Ba3MgSn [P21/c]; r²SCAN; EFG tensor eigenvalue V_zz for Mg: 0.80 ×10²¹ V/m²; (V_xx − V_yy)/V_zz at the Mg site: 0.62; magnitude of e²qQ/h at the Mg site: 3.86 MHz; highest zero-field quadrupole resonance frequency of the Mg nuclei: 1.09 MHz; EFG tensor eigenvalue V_zz for Sn: 4.65 ×10²¹ V/m²; (V_xx − V_yy)/V_zz at the Sn site: 0.64
La3Ni4Br [R-3m]; r²SCAN; V/N: 23 Å^3/atom
SrCaYBiO6 [P-1], at 300 K; r²SCAN; phonon thermal conductivity (κ_ph): 2.3 W/mK; isotopically pure κ_ph: 2.3 W/mK; polycrystalline lattice thermal conductivity (100 nm grain size): 1.8 W/mK; thermal diffusivity α (lattice only): 0.95 mm²/s; constant-volume heat capacity: 2.39 MJ/(m³ K); heat-capacity-weighted anharmonic phonon linewidth as a percentage of frequency: 4.3
Fr2HBr [R-3m]; HSE06; calculated band gap: 3.6 eV
BaMgAsF [P4/nmm], potassium-on-barium substitution (KBa); r²SCAN with HSE06 band edges; charge-state transition level (-1/0) referenced to the VBM: 0.09 eV; charge-state transition level (-1/0) under the CBM: 2.11 eV
α-FeP4 [P21/c]; r²SCAN; Fe phonon band center: 294 cm-1; P phonon band center: 351 cm-1
C11H15N3O3 [P21]; r²SCAN+rVV10; V/N: 9 Å^3/atom
copper diselenide/zinc oxide (0001) Schottky contact; r²SCAN with HSE06 band edges (remark: this method failed its lab check); Schottky barrier to the conduction band: 0.10 eV; Schottky barrier to the valence band: 2.40 eV
C11H12N4O [C2/c]; r²SCAN+rVV10; distance to the convex hull: 155 meV per atom; cohesive energy: 4.96 eV/atom; density: 1.46 g/cm^3
CoSn3Te [P21]; r²SCAN+rVV10; V/N: 24 Å^3/atom
KCaRu2O8 [P-3m1]; r²SCAN; V/N: 19 Å^3/atom
Ru3IrO8 [Immm], vacancy-mediated oxygen self-diffusion, path: the easiest; r²SCAN on a learned potential's paths; activation energy for migration: 2.03 eV
LaZnGa2 [R-3m], on the lattice of LaAuGa2; r²SCAN (remark: without LO-TO splitting); highest optical phonon frequency at Γ: 182 cm-1
ScPt5As [P4/mmm], at the lattice parameters of YPt5As; LAK; calculated band gap: 0.0 eV
NaCr3V2Se8 [C2/m]; r²SCAN; average Na Bader charge: 0.90 e; average Cr Bader charge: 1.26 e; average V Bader charge: 1.36 e; average Se Bader charge: -0.92 e
Mg2AgAu4In [R-3m]; r²SCAN; EFG tensor eigenvalue V_zz for Mg: 0.13 ×10²¹ V/m²; (V_xx − V_yy)/V_zz at the Mg site: 0.00; magnitude of e²qQ/h at the Mg site: 0.639 MHz; highest zero-field quadrupole resonance frequency of the Mg nuclei: 0.192 MHz; EFG tensor eigenvalue V_zz for Ag: -0.47 ×10²¹ V/m²; (V_xx − V_yy)/V_zz at the Ag site: 0.00
Cd2SnS2Se [P3m1]; r²SCAN; B_0: 70 GPa
ScCr2VO6 [R3], at 600 K; r²SCAN+U; Λ_median of heat-carrying phonons: 23 nm; median speed of heat-carrying phonons: 4.2 km/s; median relaxation time τ of the heat carriers: 4.6 ps
rutile SnO2, vacancy-antimony pair (VO–SbSn); r²SCAN; charge-state transition level (+1/+3) referenced to the VBM: 0.69 eV
K2Se3 [Cmc21]; r²SCAN+rVV10; ⟨V_Bader⟩(K): 21.6 Å^3; ⟨V_Bader⟩(Se): 35.3 Å^3
LaGa3Ge [Cmcm]; r²SCAN; plasma frequency: 4.95 eV; √⟨v_F²⟩: 7.22 ×10⁵ m/s; ρ_0 × λ: 15.7 ×10⁻¹⁶ Ω m²; smallest principal plasma frequency: 4.42 eV; largest principal value of ω_p: 5.80 eV; resistivity × MFP along the best axis: 11.7 ×10⁻¹⁶ Ω m²
Cu2MgSiTeSe3 [Cm], T = 600 K; r²SCAN; cutoff frequency for 50% of the phonon heat transport in 100 nm grains: 37 cm-1; cutoff frequency for 90% of the phonon heat transport in 100 nm grains: 100 cm-1
Mg5Zn [P4/mmm]; r²SCAN; electron occupation of the 3d subshell per zinc atom: 10; band center ε_3d − E_F of occupied Zn states: -7.69 eV
Ba3Ta5O15 [P4/mbm]; r²SCAN; density of states at the Fermi level with spin-orbit coupling: 0.11 per eV per atom
Hf2Ni2P3 [C2/m]; r²SCAN; photon-energy span of the hyperbolic band: 0.00 eV; CIE 1976 a,b chroma: 2; lightness index L*: 74; a* (redness/greenness): 1; b*: 2.2; plasma energy (minimum over polarisation directions): 2.56 eV
Na4CdZnSi4O12 [C2]; r²SCAN + spin-orbit coupling; valence-band spin splitting: 3 meV; valence-band linear Rashba/Dresselhaus spin-splitting coefficient: 0.05 eV Å; magnitude of the conduction-band spin splitting: 0.00 meV
K2CdBe2S4 [C2/m]; r²SCAN; EFG tensor eigenvalue V_zz for Be: -0.25 ×10²¹ V/m²; (V_xx − V_yy)/V_zz at the Be site: 0.09; magnitude of e²qQ/h at the Be site: 0.325 MHz; highest zero-field quadrupole resonance frequency of the Be nuclei: 0.162 MHz
SrMg2Au3 [Cmcm]; r²SCAN; density: 8.83 g/cm^3
Ga6N5P [P31m]; PBEsol; static relative permittivity: 12
Tb3Ni7B2 [P63/mmc]; r²SCAN; colour parameter L*: 79; CIE a*: 3; color parameter b*: 1; CIELAB chroma C*: 3
Hf2RhPd5 [Pbam]; r²SCAN; electron occupation of the 5d subshell per hafnium atom: 2.8; band center ε_5d − E_F of occupied Hf states: -3.06 eV; electron occupation of the 4d subshell per rhodium atom: 8.4; band center ε_4d − E_F of occupied Rh states: -2.24 eV; electron occupation of the 4d subshell per palladium atom: 9.2; band center ε_4d − E_F of occupied Pd states: -3.12 eV
Sn3Se3S [P21/m]; r²SCAN (remark: the crystal is unstable); ΔE for loss of solid elemental Se: -0.05 eV per Se atom